Within r²SCAN, the (10-10) surface of Ti4GeC3 (P63/mmc) (ending in Ge (out of Ti2GeC2) over 2 Ti (out of Ti4C2), 2 C (out of Ti2GeC2), Ti2Ge (out of Ti2GeC2), Ti2C2 (out of Ti4C2), Ti2C2 (out of Ti2GeC2) and Ti2GeC2) is found to have a work function of 3.99 eV.

Within r²SCAN, Sr₃Sn₄ (Cmcm) is found to have a ρλ along the worst axis of 81.0 ×10⁻¹⁶ Ω m².

Fe₃NiSi (R3̄m) (u: 6.3, double counting: fixed, bands: r2scan, kelvin: 600) was studied in r2SCAN+DMFT at 600 K with U = 6.3 eV and a fixed double counting, where its magnetic-ion contribution to the states at the poorer edge of the DMFT gap (0 if there is no gap or a wide band sets it) equals 0.00 %.

Within r2SCAN+rVV10, C₁₆H₁₈N₂O₃ (P2₁) is found to have an average Bader volume per C atom of 9.7 Å3, an average Bader volume per H atom of 5.7 Å3, an average Bader volume per O atom of 15.3 Å3 and an average Bader volume per N atom of 13.2 Å3.

Within PET-OMat-S (machine-learned potential), CaAgAl₆ (P4/mmm) is found to have a stiffness matrix element C44 of 30.63 GPa, a VRH Poisson's ratio of 0.332, a longitudinal sound velocity vl (polycrystalline) of 5.462 km/s, a vt (polycrystal) of 2.738 km/s and a Debye temperature (elastic) of 335.6 K.

Within r2SCAN + SOC, Ag₂SnSeS₂ (Cmc2₁) (remark: The undoped crystal's own electrons and holes change the coefficient by 10 μV/K or more up to 10¹⁹ per cm³ at 600 K and up to 10²⁰ at 900 K, and the second set's often at heavier doping and lower temperature too. Those values, of which some even have their sign reversed, hang on the gap, and on giving electrons and holes the same relaxation time. r2SCAN usually makes a gap too narrow. HSE06 gives these bands a gap of 1.04 eV) is found to have an intrinsic thermopower at 300 K with a scattering rate proportional to the density of states of -699 μV/K, an intrinsic thermopower at 600 K with a scattering rate proportional to the density of states of -315 μV/K and an intrinsic thermopower at 900 K with a scattering rate proportional to the density of states of -195 μV/K.

Within GGA-PBEsol, MgLa₂SiO₆ (I4/m) is found to have an average electron effective mass of 0.57 m₀.

Within r²SCAN, LaMn₅P₃ (Cmcm) is found to have an average Bader volume per La atom of 21.5 Å3, an average Bader volume per Mn atom of 11.9 Å3 and an average Bader volume per P atom of 19.6 Å3.

Within r²SCAN, Pb₂Cd₂SSe₃ (P3m1) is found to have a ΔEf of -0.58 eV atom⁻¹.

RuRhGaSi (F-43m) was studied in r²SCAN, where its Ru 4d projected DOS at the Fermi level (states/eV per Ru atom) equals 0.53, its Rh 4d projected DOS at the Fermi level (states/eV per Rh atom) equals 0.33, its Ga 4s projected DOS at the Fermi level (states/eV per Ga atom) equals 0.059, its Ga 4p projected DOS at the Fermi level (states/eV per Ga atom) equals 0.056 and its Si 3p projected DOS at the Fermi level (states/eV per Si atom) equals 0.062.

Within r2SCAN with HSE06 band edges, a Cl interstitial defect (Clᵢ) in LiNbO3-type LiTaO₃ (in the growth limit that most favours this defect) is found to have a ΔEf(q = +5) with the Fermi energy at the VBM of -2.80 eV, a ΔEf(q = +2) with the Fermi energy at the VBM of 0.92 eV, a ΔEf(q = +1) with the Fermi energy at the VBM of 3.02 eV, a ΔEf(q = 0) with the Fermi energy at the VBM of 5.93 eV and a ΔEf(q = -1) with the Fermi energy at the VBM of 8.20 eV.

Nb₂PtAl₃ (Cmmm) was studied in BEEF-vdW, where its lowest optical-branch frequency at the BZ center (negative for an imaginary mode) equals 71.18 cm⁻¹.

V₇Se₁₂ (C2/m) was studied in r2SCAN+rVV10, where its second-order elastic constant C11 equals 134 GPa, its second-order elastic constant C12 equals 25.3 GPa, its second-order elastic constant C13 equals 17.9 GPa, its second-order elastic constant C22 equals 129 GPa, its second-order elastic constant C23 equals 18.0 GPa and its second-order elastic constant C33 equals 68.7 GPa.

Within r²SCAN, Pa₃Ni₄Si₄ (Immm) is found to have a Fermi-level density of states g(EF) in the presence of SOC of 0.74 per eV per atom.

Within r²SCAN, Ba₂CuO₂F (R3̄m) is found to have a VB1–VB2 splitting of 0.00 eV.

TeBr₂ (P1) (scheme: MBD, parts: chains) was studied in the tool for HSE06 with many-body dispersion, where its interchain binding energy (HSE06, no dispersion correction) equals 1 meV/Å.

VWSe₃Te (P3m1) was studied in rVV10, where its lowest optical-branch frequency at the BZ center (negative for an imaginary mode) equals 20.51 cm⁻¹.

Sr3LaRhO6 (R-3c) (at 300 K) was studied in r²SCAN, where its κph ∥ a equals 3.0 W/(m K), its lattice thermal conductivity κl in the b direction equals 3.0 W/(m K) and its lattice part of the thermal conductivity along c equals 4.8 W/(m K).

NbCd₂Ag (P4/mmm) was studied in PET-OMAD-S (machine-learned potential) (remark: without LO-TO splitting), where its highest-frequency Γ mode without LO–TO splitting equals 185 cm⁻¹.

RbKZrCl₆ (I4̄) was studied in GGA-PBEsol, where its vt (polycrystal) equals 1.235 km/s and its Debye temperature (elastic) equals 134.8 K.

Within GGA-PBEsol, CsCu₄Se₃ (P4/mmm) is found to have a ΔEf of -0.36 eV atom⁻¹.

Within r2SCAN+rVV10, TiP₂Se₆ (R3) (evaluated at temperature T = 300 K) is found to have a κph ∥ a of 5.2 W/(m K), a lattice thermal conductivity κl in the b direction of 5.2 W/(m K) and a lattice part of the thermal conductivity along c of 1.1 W/(m K).

Within r2SCAN+rVV10, CrHf₃Se₈ (R3̄m) is found to have a G-modulus of 14.4 GPa, a Young's modulus of 38.0 GPa, a negative ratio of transverse to axial strain of 0.32, a density of 6.86 g/cm^3, a K of 29.6 GPa and a universal anisotropy of 8.2.

Within HSE, Ba3In2O6 (I4/mmm) (+0.75% uniaxial strain along [100]) is found to have a calculated Eg (direct) of 2.803 eV.